Calculated properties

[DD-RSH-CAM] rutile magnesium difluoride, F vacancy (V(F)): zero phonon line (hole capture at charge 0) = 10.47 eV, relaxation energy (hole capture at charge 0) = 2.16 eV, mean phonon energy (hole capture at charge 0) = 55 meV, lower bound on the Huang Rhys factor (hole capture at charge 0) = 39.6, classical barrier to nonradiative capture (hole capture at charge 0) = 7.98 eV, emission peak if radiative (hole capture at charge 0) = 8.31 eV
[r2SCAN with HSE06 band edges] perovskite calcium zirconium sulfide in No. 62, antisite Ca on the Zr sublattice (Ca(Zr)) (remark: further charges may be stable): zero phonon line (electron capture at charge -1) = 1.73 eV, relaxation energy (electron capture at charge -1) = 0.74 eV, mean phonon energy (electron capture at charge -1) = 28 meV, lower bound on the Huang Rhys factor (electron capture at charge -1) = 26.5, classical barrier to nonradiative capture (electron capture at charge -1) = 0.33 eV, emission peak if radiative (electron capture at charge -1) = 0.98 eV